Computed values

Crystal; Space group; System; Method; Remark; Result
RhMgCa2O6; C2/m, no. 12; -; DFT (r2SCAN); -; "gap slope with pressure -10.3 meV/GPa; calculated gap slope with log volume 1.45 eV; calculated least direct gap slope with log volume 1.08 eV; log moment slope with log volume 0.23; hydrostatic bulk modulus 142 GPa"
PtMnF6(0001) slab; R-3, no. 148; top layer a half-occupied layer of Mn, then 3 F; r2SCAN+U; -; "filled surface states above valence top 0.43 eV; tensile surface stress averaged over directions -1.0 N/m"
Y3CoBi; P21/m; -; r2SCAN+rVV10; metallic, and in good metals electrons carry most of the heat; "bulk over shear modulus 2.01; longitudinal sound speed 3.93 km/s; transverse sound speed 2.15 km/s; mean sound speed 2.40 km/s; Debye temperature 241 K; minimum lattice thermal conductivity 0.52 W/(m K)"
C12H11Cl2HgNOS; P-1, no. 2; -; r2SCAN+rVV10; -; "mean Bader basin volume (N) 9.0 Å³; mean Bader basin volume (H) 6.4 Å³; mean Bader basin volume (Hg) 22.0 Å³; mean Bader basin volume (C) 10.7 Å³; mean Bader basin volume (O) 14.4 Å³; mean Bader basin volume (S) 23.9 Å³"
F-43m CuBr(100) grown on F-43m ZnSe(100), coincidence cell 2; -; -; r2SCAN+rVV10 with dielectric-dependent hybrid r2SCAN band edges; not checked against measurements; "valence offset (film less substrate) 0.71 eV; conduction offset (film less substrate) 0.64 eV"
ordered CuIn0.5Ga0.5Te2; I-4, no. 82; -; r2SCAN+rVV10; -; bulk modulus 55 GPa
alpha-MgLiN(110) slab; F-43m, no. 216; film thickness 7.0 Å; DFT (PBEsol); -; surface electron affinity 2.78 eV
Na6H5F; C2/m; -; DFT (r2SCAN); -; "elastic constant (C11) 59.7 GPa; elastic constant (C12) 12.5 GPa; elastic constant (C13) 11.5 GPa; elastic constant (C22) 60.0 GPa; elastic constant (C23) 11.5 GPa; elastic constant (C33) 61.2 GPa"
ScIr3B2; P6/mmm; -; OFR2; -; volume 12.8 Å³ per atom
(AgxCu1−x)2CdSiS4 (x = 0.25); Pmn2_1, no. 31; configurationally random alloy; DFT (r2SCAN); -; "mean nearest neighbour distances (Ag–S) 2.51 Å; mean nearest neighbour distances (Cu–S) 2.31 Å"
tetragonal LaOCl; -; T = 300 K; DFT (r2SCAN); -; "frequency below which heat is carried in 100 nm grains (50%) 92 cm-1; frequency below which heat is carried in 100 nm grains (90%) 352 cm-1"
Cu2AsS4; I-42m, no. 121; -; DFT (r2SCAN); -; "resistivity times mean free path along worst axis 25.2 ×10⁻¹⁶ Ω m²; spin polarisation of current -41 %"